Calculated properties

| formula | method | binding energy of CF4 [kJ mol⁻¹] | binding energy of NF3 [kJ mol⁻¹] | diameter of the largest included sphere (D_i) [angstrom] | PLD [angstrom] |
|---|---|---|---|---|---|
| Zn2(acetylenedicarboxylate)(fumarate)(dabco) | r2SCAN-D4 | 23.2 | 20.5 | 6.65 | 5.4 |